Computed values

Crystal, Symmetry, Theory, Result
orthorhombic Fe₂Pd₅Pt, Pbam, DFT (r2SCAN), orbital-resolved DOS at EF for Fe 3d (eV⁻¹ per Fe atom) 0.42; orbital-resolved DOS at EF for Pd 4d (eV⁻¹ per Pd atom) 0.44; orbital-resolved DOS at EF for Pt 5d (eV⁻¹ per Pt atom) 0.44
Rb7Au4Br, Cm, DFT (r2SCAN), orbital-resolved DOS at EF for Au 5d (eV⁻¹ per Au atom) 0.008; orbital-resolved DOS at EF for Br 4p (eV⁻¹ per Br atom) 0.050
orthorhombic Y₄ZnSi₃, Pmm2, DFT (r2SCAN), orbital-resolved DOS at EF for Y 4d (eV⁻¹ per Y atom) 0.75; orbital-resolved DOS at EF for Zn 3d (eV⁻¹ per Zn atom) 0.013; orbital-resolved DOS at EF for Si 3p (eV⁻¹ per Si atom) 0.13
Mg4Al5, P63/mmc, DFT (r2SCAN), orbital-resolved DOS at EF for Al 3p (eV⁻¹ per Al atom) 0.34
orthorhombic Sr₆Ag₂Ga, Fmmm, DFT (r2SCAN), orbital-resolved DOS at EF for Sr 4d (eV⁻¹ per Sr atom) 0.68; orbital-resolved DOS at EF for Ag 4d (eV⁻¹ per Ag atom) 0.029; orbital-resolved DOS at EF for Ga 4s (eV⁻¹ per Ga atom) 0.031; orbital-resolved DOS at EF for Ga 4p (eV⁻¹ per Ga atom) 0.65
orthorhombic Ca₄Cu₃Si, Pmm2, DFT (r2SCAN), orbital-resolved DOS at EF for Ca 3d (eV⁻¹ per Ca atom) 0.47; orbital-resolved DOS at EF for Cu 3d (eV⁻¹ per Cu atom) 0.062; orbital-resolved DOS at EF for Si 3p (eV⁻¹ per Si atom) 0.36
tetragonal AcRuIrGe₂, I4̄m2, DFT (r2SCAN), orbital-resolved DOS at EF for Ac 6d (eV⁻¹ per Ac atom) 0.67; orbital-resolved DOS at EF for Ac 5f (eV⁻¹ per Ac atom) 0.088; orbital-resolved DOS at EF for Ru 4d (eV⁻¹ per Ru atom) 0.48; orbital-resolved DOS at EF for Ir 5d (eV⁻¹ per Ir atom) 0.28; orbital-resolved DOS at EF for Ge 4s (eV⁻¹ per Ge atom) 0.031; orbital-resolved DOS at EF for Ge 4p (eV⁻¹ per Ge atom) 0.20
tetragonal HgCd₂, I4/mmm, DFT (r2SCAN), orbital-resolved DOS at EF for Hg 5d (eV⁻¹ per Hg atom) 0.008; orbital-resolved DOS at EF for Cd 4d (eV⁻¹ per Cd atom) 0.003
Cs2MnU2Te6, C2/m, r2SCAN+rVV10, orbital-resolved DOS at EF for Mn 3d (eV⁻¹ per Mn atom) 0.013; orbital-resolved DOS at EF for U 6d (eV⁻¹ per U atom) 0.060; orbital-resolved DOS at EF for U 5f (eV⁻¹ per U atom) 0.72; orbital-resolved DOS at EF for Te 5s (eV⁻¹ per Te atom) 0.004; orbital-resolved DOS at EF for Te 5p (eV⁻¹ per Te atom) 0.054
hexagonal Y₃Rh₂IrSn₃, P6̄2m, DFT (r2SCAN), orbital-resolved DOS at EF for Y 4d (eV⁻¹ per Y atom) 0.98; orbital-resolved DOS at EF for Rh 4d (eV⁻¹ per Rh atom) 0.69; orbital-resolved DOS at EF for Ir 5d (eV⁻¹ per Ir atom) 0.58; orbital-resolved DOS at EF for Sn 5s (eV⁻¹ per Sn atom) 0.021; orbital-resolved DOS at EF for Sn 5p (eV⁻¹ per Sn atom) 0.97
orthorhombic LaYGa₂, Amm2, DFT (r2SCAN), orbital-resolved DOS at EF for La 5d (eV⁻¹ per La atom) 0.83; orbital-resolved DOS at EF for La 4f (eV⁻¹ per La atom) 0.049; orbital-resolved DOS at EF for Y 4d (eV⁻¹ per Y atom) 0.75; orbital-resolved DOS at EF for Ga 4s (eV⁻¹ per Ga atom) 0.013; orbital-resolved DOS at EF for Ga 4p (eV⁻¹ per Ga atom) 0.29
rhombohedral BaTi₄Te₈, R3̄m, r2SCAN+rVV10, orbital-resolved DOS at EF for Ba 5d (eV⁻¹ per Ba atom) 0.069; orbital-resolved DOS at EF for Ti 3d (eV⁻¹ per Ti atom) 1.47; orbital-resolved DOS at EF for Te 5s (eV⁻¹ per Te atom) 0.006; orbital-resolved DOS at EF for Te 5p (eV⁻¹ per Te atom) 0.13
tetragonal Mg₃HfPd₄, I4/mmm, DFT (r2SCAN), orbital-resolved DOS at EF for Hf 5d (eV⁻¹ per Hf atom) 1.30; orbital-resolved DOS at EF for Pd 4d (eV⁻¹ per Pd atom) 0.24
La4GeSe2S, Imma, r2SCAN+rVV10, orbital-resolved DOS at EF for La 5d (eV⁻¹ per La atom) 0.59; orbital-resolved DOS at EF for La 4f (eV⁻¹ per La atom) 0.11; orbital-resolved DOS at EF for Ge 4s (eV⁻¹ per Ge atom) 0.002; orbital-resolved DOS at EF for Ge 4p (eV⁻¹ per Ge atom) 0.15; orbital-resolved DOS at EF for Se 4p (eV⁻¹ per Se atom) 0.064; orbital-resolved DOS at EF for S 3p (eV⁻¹ per S atom) 0.040
orthorhombic LaSc₂NiRh₂Sn₃, Amm2, DFT (r2SCAN), orbital-resolved DOS at EF for Sn 5p (eV⁻¹ per Sn atom) 0.37
Sn7Te10, R-3m, r2SCAN+rVV10, orbital-resolved DOS at EF for Sn 5s (eV⁻¹ per Sn atom) 0.28; orbital-resolved DOS at EF for Sn 5p (eV⁻¹ per Sn atom) 0.11; orbital-resolved DOS at EF for Te 5s (eV⁻¹ per Te atom) 0.011; orbital-resolved DOS at EF for Te 5p (eV⁻¹ per Te atom) 0.51
tetragonal ordered Rb₀.₅Na₀.₅AlSi, P4mm, DFT (r2SCAN), orbital-resolved DOS at EF for Al 3p (eV⁻¹ per Al atom) 0.038; orbital-resolved DOS at EF for Si 3p (eV⁻¹ per Si atom) 0.31
orthorhombic Ca₂Ni₃Cu₄, Fmmm, DFT (r2SCAN), orbital-resolved DOS at EF for Ca 3d (eV⁻¹ per Ca atom) 0.24; orbital-resolved DOS at EF for Ni 3d (eV⁻¹ per Ni atom) 0.70; orbital-resolved DOS at EF for Cu 3d (eV⁻¹ per Cu atom) 0.082
monoclinic Hf₃Ti₂Bi₄, C2/m, DFT (r2SCAN), orbital-resolved DOS at EF for Hf 5d (eV⁻¹ per Hf atom) 0.83; orbital-resolved DOS at EF for Ti 3d (eV⁻¹ per Ti atom) 0.94; orbital-resolved DOS at EF for Bi 6s (eV⁻¹ per Bi atom) 0.016; orbital-resolved DOS at EF for Bi 6p (eV⁻¹ per Bi atom) 0.15
monoclinic La₄In₂S, C2/m, DFT (r2SCAN), orbital-resolved DOS at EF for La 5d (eV⁻¹ per La atom) 0.94; orbital-resolved DOS at EF for La 4f (eV⁻¹ per La atom) 0.091; orbital-resolved DOS at EF for In 5s (eV⁻¹ per In atom) 0.013; orbital-resolved DOS at EF for In 5p (eV⁻¹ per In atom) 0.56; orbital-resolved DOS at EF for S 3p (eV⁻¹ per S atom) 0.043
orthorhombic Pr₃Ni₂Ga₂, Pbcm, DFT (r2SCAN), orbital-resolved DOS at EF for Pr 5d (eV⁻¹ per Pr atom) 0.76; orbital-resolved DOS at EF for Ni 3d (eV⁻¹ per Ni atom) 0.45; orbital-resolved DOS at EF for Ga 4s (eV⁻¹ per Ga atom) 0.022; orbital-resolved DOS at EF for Ga 4p (eV⁻¹ per Ga atom) 0.45
orthorhombic NbCrB₄, Immm, DFT (r2SCAN), orbital-resolved DOS at EF for Nb 4d (eV⁻¹ per Nb atom) 0.42; orbital-resolved DOS at EF for Cr 3d (eV⁻¹ per Cr atom) 0.85; orbital-resolved DOS at EF for B 2p (eV⁻¹ per B atom) 0.072
cubic ZrFe₄P₁₂, Im3̄, DFT (r2SCAN), orbital-resolved DOS at EF for Zr 4d (eV⁻¹ per Zr atom) 0.48; orbital-resolved DOS at EF for Fe 3d (eV⁻¹ per Fe atom) 0.084; orbital-resolved DOS at EF for P 3p (eV⁻¹ per P atom) 0.026
Sr2Ni2Cu15, R-3m, DFT (r2SCAN), orbital-resolved DOS at EF for Sr 4d (eV⁻¹ per Sr atom) 0.37; orbital-resolved DOS at EF for Ni 3d (eV⁻¹ per Ni atom) 0.92; orbital-resolved DOS at EF for Cu 3d (eV⁻¹ per Cu atom) 0.093
monoclinic K₃MnPu₂Se₆, C2/m, r2SCAN+rVV10, orbital-resolved DOS at EF for Mn 3d (eV⁻¹ per Mn atom) 0.039; orbital-resolved DOS at EF for Pu 6d (eV⁻¹ per Pu atom) 0.048; orbital-resolved DOS at EF for Pu 5f (eV⁻¹ per Pu atom) 1.38; orbital-resolved DOS at EF for Se 4p (eV⁻¹ per Se atom) 0.081
tetragonal Ti₂CrAg, P4/mmm, DFT (r2SCAN), orbital-resolved DOS at EF for Ti 3d (eV⁻¹ per Ti atom) 0.80; orbital-resolved DOS at EF for Cr 3d (eV⁻¹ per Cr atom) 0.27; orbital-resolved DOS at EF for Ag 4d (eV⁻¹ per Ag atom) 0.052
tetragonal MgRuSi, P4/nmm, DFT (r2SCAN), orbital-resolved DOS at EF for Ru 4d (eV⁻¹ per Ru atom) 0.68; orbital-resolved DOS at EF for Si 3p (eV⁻¹ per Si atom) 0.31
CaCrRhP2, I-4m2, DFT (r2SCAN), orbital-resolved DOS at EF for Ca 3d (eV⁻¹ per Ca atom) 0.15; orbital-resolved DOS at EF for Cr 3d (eV⁻¹ per Cr atom) 0.77; orbital-resolved DOS at EF for Rh 4d (eV⁻¹ per Rh atom) 0.49; orbital-resolved DOS at EF for P 3p (eV⁻¹ per P atom) 0.20
hexagonal Zr₂Mn₃Ru, P6₃/mmc, DFT (r2SCAN), orbital-resolved DOS at EF for Zr 4d (eV⁻¹ per Zr atom) 1.06; orbital-resolved DOS at EF for Mn 3d (eV⁻¹ per Mn atom) 0.67; orbital-resolved DOS at EF for Ru 4d (eV⁻¹ per Ru atom) 0.48
VMnNiPt, Pmmm, DFT (r2SCAN), orbital-resolved DOS at EF for V 3d (eV⁻¹ per V atom) 1.03; orbital-resolved DOS at EF for Mn 3d (eV⁻¹ per Mn atom) 0.18; orbital-resolved DOS at EF for Ni 3d (eV⁻¹ per Ni atom) 0.34; orbital-resolved DOS at EF for Pt 5d (eV⁻¹ per Pt atom) 0.14
orthorhombic VWB₂, Amm2, DFT (r2SCAN), orbital-resolved DOS at EF for V 3d (eV⁻¹ per V atom) 0.98; orbital-resolved DOS at EF for W 5d (eV⁻¹ per W atom) 0.51; orbital-resolved DOS at EF for B 2p (eV⁻¹ per B atom) 0.076
YAuIn2, I4/mmm, DFT (r2SCAN), orbital-resolved DOS at EF for Y 4d (eV⁻¹ per Y atom) 0.44; orbital-resolved DOS at EF for Au 5d (eV⁻¹ per Au atom) 0.065; orbital-resolved DOS at EF for In 5s (eV⁻¹ per In atom) 0.086; orbital-resolved DOS at EF for In 5p (eV⁻¹ per In atom) 0.26